First-principles data

Formula & Space group & Theory & Result \\
\hline
Ti$_2$Co$_3$Al$_2$ & R3m & PET-OMat-S (machine-learned potential) & unit cell volume (hexagonal axes) 283.2 Å³; number of atoms in the cell 21; volume per atom 13.48 Å³ \\
CrTiMoO$_6$ & P4$_2$nm & r2SCAN+U & conventional cell volume 189.5 Å³; number of formula units Z 2 \\
ScSe5 & Cmcm & LDA & cell volume V (Z = 4) 576.0 Å³ \\
zirconium monoarsenide & R3m & MS1 & unit cell volume (hexagonal axes) 243.8 Å³; number of formula units Z 6 \\
SrAg4PBi & R3m & SevenNet-0 (machine-learned potential) & unit cell volume (hexagonal axes, Z = 3) 483.9 Å³ \\
In$_2$NAs & P3m1 & PBE+D3 & unit-cell volume 88.21 Å³; number of atoms in the cell 4 \\
B$_2$Al$_4$As$_5$P & P3m1 & WC & unit cell volume (Z = 1) 232.7 Å³; volume per atom 19.39 Å³ \\
LaPt$_2$Si$_2$ & P4/nmm & r2SCAN+rVV10 & unit-cell volume (Z = 2) 181.3 Å³; volume per atom 18.13 Å³ \\
Pt$_3$SSe$_5$ & P31m & rev-vdW-DF2 & unit cell volume 182.0 Å³; number of atoms in the cell 9; volume per atom 20.23 Å³ \\
ScInS$_2$ & R3m & vdW-DF2 & unit cell volume (hexagonal axes) 299.7 Å³; number of atoms in the cell 12 \\
Bi$_2$Sc$_3$SbO$_{12}$ & Cmmm & r2SCAN+rVV10 & conventional cell volume 448.2 Å³; number of atoms in the cell 36 \\
Ba$_2$SnBi$_2$ & Cmc2$_1$ & PET-MAD-S 1.6 (machine-learned potential) & volume of the conventional unit cell 813.0 Å³; number of formula units Z 4 \\